{"formula": "Cu3TiTe3Se", "sg": "No. 160", "xc": "r2SCAN+rVV10", "volume of the conventional unit cell (hexagonal axes, Z = 3) [Å³]": 582.0}
{"formula": "AuBe8Ge7As16", "sg": "No. 82", "xc": "DFT (r2SCAN)", "cell volume (64 atoms) [Å³]": 1270}
{"formula": "Co4PdPt3", "sg": "C2/m", "xc": "DFT (r2SCAN)", "unit cell volume [Å³]": 213.0, "number of atoms in the cell": 16}
{"formula": "BiGaSeO6", "sg": "No. 149", "xc": "PET-OMAD-S+D3(BJ) (machine-learned potential)", "unit cell volume [Å³]": 106.4, "number of formula units Z": 1, "volume per atom [Å³]": 11.82}
{"formula": "Sc4AlGaN6", "sg": "C2/m", "xc": "PET-OMat-S (machine-learned potential)", "unit cell volume (Z = 2) [Å³]": 259.5, "volume per atom [Å³]": 10.81}
{"formula": "Be2Hf", "sg": "No. 191", "xc": "DFT (LDA)", "cell volume V [Å³]": 37.55, "number of atoms in the cell": 3}
{"formula": "Ti6Co7Al17", "sg": "No. 225", "xc": "DFT (r2SCAN)", "cell volume (Z = 4) [Å³]": 1631}
{"formula": "ScAlN2", "sg": "No. 166", "xc": "DFT (r2SCAN)", "cell volume (hexagonal axes, 12 atoms) [Å³]": 118.2, "volume per atom [Å³]": 9.850}
{"formula": "RuCo3Si4", "sg": "No. 146", "xc": "DFT-PBEsol", "unit-cell volume (hexagonal axes) [Å³]": 269.7, "number of atoms in the cell": 24, "volume per atom [Å³]": 11.24}
{"formula": "LiGdMg4Cu2", "sg": "Immm", "xc": "DFT (r2SCAN)", "volume of the unit cell (16 atoms) [Å³]": 319.7, "volume per atom [Å³]": 19.98}
{"formula": "BaCuInSe3", "sg": "No. 63", "xc": "DFT (r2SCAN)", "unit cell volume (Z = 4) [Å³]": 601.4, "volume per atom [Å³]": 25.06}
{"formula": "Ta6Nb", "sg": "No. 148", "xc": "DFT (r2SCAN)", "unit cell volume (hexagonal axes, Z = 3) [Å³]": 378.7}
{"formula": "Pd2Ag2Zn", "sg": "No. 139", "xc": "optB88-vdW", "volume of the conventional unit cell (10 atoms) [Å³]": 158.2}
{"formula": "barium dicarbide", "sg": "No. 166", "xc": "r2SCAN+rVV10", "cell volume (hexagonal axes) [Å³]": 211.4, "number of formula units Z": 3, "volume per atom [Å³]": 23.49}
{"formula": "Y10S19", "sg": "No. 86", "xc": "r2SCAN+rVV10", "unit-cell volume [Å³]": 1172, "number of atoms in the cell": 58}
{"formula": "Ta2MnSi3", "sg": "No. 194", "xc": "DFT (r2SCAN)", "volume of the conventional unit cell [Å³]": 158.9, "number of atoms in the cell": 12}
{"formula": "TiTaS4", "sg": "No. 15", "xc": "rev-vdW-DF2", "unit cell volume (120 atoms) [Å³]": 2396, "volume per atom [Å³]": 19.97}
{"formula": "Rb4K4Se3S", "sg": "No. 6", "xc": "hybrid DFT (HSE06)", "volume of the unit cell [Å³]": 427.8, "number of formula units Z": 1}
{"formula": "NiAs-type MgS", "sg": "P63/mmc", "xc": "DFT (LDA)", "unit cell volume (4 atoms) [Å³]": 67.90}
{"formula": "Ga2AlP3", "sg": "No. 156", "xc": "MACE-MPA-0 (machine-learned potential)", "volume of the conventional unit cell (6 atoms) [Å³]": 125.1}
{"formula": "A15 Nb3Te", "xc": "DFT (r2SCAN)", "conventional cell volume (8 atoms) [Å³]": 146.4, "volume per atom [Å³]": 18.30}
{"formula": "Ga12SbAs2P9", "sg": "I222", "xc": "r2SCAN+rVV10", "conventional cell volume (Z = 2) [Å³]": 1011}
{"formula": "CsVOBr3Cl", "sg": "No. 1", "xc": "hybrid DFT (HSE06)", "unit cell volume (7 atoms) [Å³]": 237.6, "volume per atom [Å³]": 33.94}
{"formula": "Ba5Ta2O9(O2)", "sg": "No. 63", "xc": "DFT (r2SCAN)", "volume of the conventional unit cell (Z = 4) [Å³]": 1166}
{"formula": "Nb2V2Pt", "sg": "No. 8", "xc": "DFT (r2SCAN)", "unit-cell volume [Å³]": 154.9, "number of atoms in the cell": 10, "volume per atom [Å³]": 15.49}
{"formula": "BiPSe4", "sg": "No. 63", "xc": "DFT-PBEsol", "unit-cell volume [Å³]": 690.7, "number of atoms in the cell": 24}
{"formula": "AuBiS2", "sg": "No. 166", "xc": "DFT (r2SCAN)", "unit-cell volume (hexagonal axes, 12 atoms) [Å³]": 343.2}
{"formula": "Cd5HgSe4Te2", "sg": "P3m1", "xc": "Stillinger-Weber (force field)", "unit cell volume [Å³]": 357.2, "number of formula units Z": 1}
{"formula": "BaAg2CuTe3", "sg": "No. 12", "xc": "DFT (r2SCAN)", "unit cell volume (28 atoms) [Å³]": 773.1}
{"formula": "Li2Si6O13", "sg": "Cc", "xc": "r2SCAN+rVV10", "volume of the unit cell [Å³]": 1132, "number of atoms in the cell": 84}
{"formula": "Sr3Sc2O5S", "sg": "No. 123", "xc": "r2SCAN+D3(BJ)", "conventional cell volume [Å³]": 176.1, "number of atoms in the cell": 11}
{"formula": "InGaN2", "sg": "P3m1", "xc": "DFT (LDA)", "volume of the unit cell [Å³]": 52.03, "number of formula units Z": 1}